Calculations on Si7C (P-43m, #215) with GFN1-xTB (tight binding) yield a unit cell volume (8 atoms) of 151.1 Å³.